According to r2SCAN+rVV10, monoclinic Hg2K2Na2S8TlV (space group P2) has a unit cell volume (Z = 1) of 400.0 Å³.